DFT results

* C12H16Br2CuN2O3 [P-1]: r2SCAN+rVV10 mean net atomic charge of N from Bader analysis -1.33 e, mean net atomic charge of H from Bader analysis 0.22 e, mean net atomic charge of Cu from Bader analysis 1.09 e, mean net atomic charge of C from Bader analysis 0.24 e, mean net atomic charge of O from Bader analysis -1.20 e, mean net atomic charge of Br from Bader analysis -0.65 e
* (001) CaZnFeAs2O10 surface [P-1], terminated by a half-occupied layer of CaO2 over As: r2SCAN+U half the trace of the surface stress tensor (tensile positive) 0.4 N/m
* Rb2CuCoCl6 [C2/m]: r2SCAN+U energy above the ground-state hull 19 meV per atom, calculated density 3.45 g/cm3
* Hf-Zr compound HfZr2 [Cmcm]: DFT (r2SCAN) volume-specific absorption cross-section σ_abs/V of a small sphere in H₂O (400–700 nm) 11 μm²/μm³, volume-specific absorption cross-section σ_abs/V of a small sphere in H₂O (700–1350 nm) 3.9 μm²/μm³